First-principles data

At the MEAM (force field) level, rhombohedral NiPd (space group R-3m) shows a volume of the conventional unit cell (hexagonal axes, Z = 3) of 79.11 Å³.
According to r²SCAN, tetragonal Sn2KI4Br (space group I4/mcm) has a unit-cell volume of 1209 Å³ and a number of formula units Z of 4.
According to HSE12, tetragonal PbSiN2 (space group I-42d) has a volume of the conventional unit cell (Z = 4) of 213.8 Å³.
According to PET-OMat-S (machine-learned potential), tetragonal Cs2GeCl5Br (space group I4mm) has a unit cell volume of 611.2 Å³, a number of formula units Z of 2 and a volume per atom of 33.95 Å³.
At the r2SCAN+rVV10 level, HgBr (space group I4/mmm) shows a cell volume V of 238.9 Å³ and a number of atoms in the cell of 8.
At the EAM (force field) level, CoPtNi2 (space group P2/m) shows a conventional cell volume of 46.49 Å³, a number of atoms in the cell of 4 and a volume per atom of 11.62 Å³.
According to PBEsol, RbMgBiCl6 (space group P312) has a unit-cell volume (9 atoms) of 286.4 Å³.
At the AM05 level, orthorhombic PdCoRuV (space group Pmmm) shows a conventional cell volume (Z = 1) of 49.86 Å³ and a volume per atom of 12.46 Å³.